First-principles data

Q: What does r2SCAN meta-GGA give for barium ruthenium nitride (BaRuN3) (Cmcm) (remark: metallic, and in good metals electrons carry most of the heat)?
A: The bulk-to-shear modulus ratio is 2.54, the P-wave velocity V_P is 4.88 km s⁻¹, the S-wave velocity V_S is 2.48 km s⁻¹, the average speed of sound is 2.78 km s⁻¹, the Θ_D is 328 K and the minimal lattice thermal conductivity (k_min) is 0.86 W m-1 K-1.

Task: estimate the r²SCAN with HSE06 band edges result for F on O's site in Ag2VO2(AsO4) (P-1) (site 2i at 0.17 1.0 0.26).
Answer: zero-phonon line energy E_ZPL for capture of a hole by the defect with charge -1 1.51 eV, relaxation energy for hole capture in charge state -1 0.68 eV, ⟨ħω⟩ (h⁺ capture, initial q = -1) 26 meV, classical activation energy for non-radiative capture of a hole by the defect with charge -1 0.25 eV, PL band maximum ħω_max for radiative capture of a VBM hole in charge state -1 0.83 eV and 300 K emission peak width (FWHM) for capture of a VBM hole by the -1 charge state 0.46 eV

Task: estimate the N12 result for intermetallic TiV2Ru (F-43m) (pressurized to 9 GPa).
Answer: volume per atom 13 Å³ per atom

Q: What does HSE06 hybrid DFT give for Cd15 Ga16 N16 O16 Pb1 (P1)?
A: The crystal density is 6.69 g cm⁻³.

Task: estimate the DFT (PBEsol) result for ordered Sr0.5Ca0.5O (R-3m).
Answer: volume per atom 15 Å³ per atom

Q: What does r²SCAN+rVV10 give for C4H8Br2O2Zn (P21/c)?
A: The CBM effective mass is 1.20 mₑ.

Q: What does WC give for Cl1 Lu1 Te1 (P4/nmm) (using the CeTeCl cell parameters)?
A: The calculated electronic band gap is 0.8 eV.

Q: What does N12 give for Rb2I3BrF2 (I4mm)?
A: The hole effective mass m_h* harmonically averaged over directions is 1.372 mₑ, the elastic modulus C11 is 12.19 GPa, the elastic modulus C12 is 10.30 GPa, the elastic modulus C13 is 4.43 GPa and the elastic modulus C33 is 42.64 GPa.